Calculated properties

Within HSE06 hybrid DFT, BaScF5 in C2/c is found to have an electronic dielectric constant of 2.48, a RI of 1.57, an optical anisotropy Δn of 0.017, a R (below Eg) of 0.050 and an αel of 7.51 Å³ per formula unit. The (1 0 1) surface of MnP-type vanadium monoarsenide in Pnma was studied in r2SCAN meta-GGA, where its surface energy equals 1.35 J/m^2. RbNa2CeCl6 in R3 was studied in r2SCAN+U, where its shortest Na–Cl bond length equals 2.74 Å, its shortest Ce–Cl bond length equals 2.78 Å and its shortest Rb–Cl bond length equals 3.19 Å. Ba2Pd4SnAs3 in P-4m2 was studied in r2SCAN meta-GGA, where its volume-normalized absorption cross section of a small nanosphere in water (400–700 nm) equals 28 μm²/μm³ and its volume-normalized absorption cross section of a small nanosphere in water (700–1350 nm) equals 7.4 μm²/μm³. Ti3Pd3GeSi2 in P-62m was studied in r2SCAN meta-GGA, where its electron occupation of the 4p subshell per germanium atom equals 3.2, its germanium 4p band centre (filled states only, Fermi level at zero) equals -3.59 eV, its electron occupation of the 3p subshell per silicon atom equals 3.2 and its silicon 3p band centre (filled states only, Fermi level at zero) equals -3.45 eV. Within r2SCAN meta-GGA, ScTiCu in P4/nmm (remark: metallic, and in good metals electrons carry most of the heat) is found to have a Wiedemann–Franz estimate of κe at room temperature of 11 W/m-K, a bulk modulus divided by modulus of rigidity of 2.33, a longitudinal elastic wave velocity (vl) of 5.53 km/s, a shear sound velocity of 2.89 km/s, a Debye-averaged speed of sound of 3.23 km/s, a θD of 372 K and a glass limit of κ_lat of 0.94 W/m-K. La2H5 in I4_1/amd was studied in r2SCAN meta-GGA, where its colour parameter L* equals 47, its redness (a*) equals 4, its CIE 1976 b* coordinate equals -9 and its C* (CIELAB color) equals 10. Nb at the Zn position (Nb_Zn) in ilmenite-type zinc metagermanate (1 in every 8 substituted) was studied in r2SCAN meta-GGA (remark: doubtful: the moment doesn't fit the electron count, so bands are partly filled on this k-mesh), where its M_tot per cell equals 2.856 μB and its largest on-site spin moment equals 1.509 μB. BeCd5Se2Te4 in P3m1 was studied in DFT (PBEsol) (remark: doubtful), where its phonon thermal conductivity along the c-axis at room temperature equals 2.461 W/m-K. Within r2SCAN meta-GGA, ZnGa15 in P-6m2 is found to have an imaginary part of the interband dielectric function at 0.5 eV of 214, an imaginary part of the interband dielectric function at 0.75 eV of 89, an imaginary part of the interband dielectric function at 1 eV of 50, an imaginary part of the interband dielectric function at 1.25 eV of 32, an imaginary part of the interband dielectric function at 1.5 eV of 33 and an imaginary part of the interband dielectric function at 2 eV of 26. Within HSE06 with r2SCAN's spin-orbit shift, 1L-PtSTe/1L-SnSe2 (remark: unreliable, as it has next to no gap) is found to have a computed band gap of SnSe2 of 1.45 eV and a computed band gap of PtSTe of 1.23 eV. Within r2SCAN+U, CeCm(PO4)2 in I-4m2 is found to have an in-plane (ab) electron effective mass of 28 m_e and an electron m* (∥ c) of 25 m_e. CoRuAl2 in Fm-3m was studied in r2SCAN meta-GGA (remark: metallic, and in good metals electrons carry most of the heat), where its Wiedemann–Franz estimate of κe at room temperature equals 220 W/m-K, its bulk modulus divided by modulus of rigidity equals 1.44, its longitudinal elastic wave velocity (vl) equals 7.03 km/s, its shear sound velocity equals 4.22 km/s, its Debye-averaged speed of sound equals 4.67 km/s, its θD equals 600 K and its glass limit of κ_lat equals 1.6 W/m-K. Na3LaPu2Te6 in C2/m was studied in r2SCAN+rVV10, where its magnetic moment per atom equals 0.83 μ_B/atom. Within r2SCAN shifted to the HSE06 gap, Zn2(BO3)Cl in R-3c is found to have a static refractive index n(0) of 1.57, an electronic dielectric constant of 2.46, an optical constant n at 589 nm of 1.58, a birefringence Δn at long wavelengths of 0.047, an optical anisotropy Δn (589 nm) of 0.052 and a reciprocal dispersive power of 49. Within r2SCAN meta-GGA, Nb3AsTe3 in P63/m is found to have a colour parameter L* of 69, a redness (a*) of -2, a CIE 1976 b* coordinate of 5 and a C* (CIELAB color) of 5.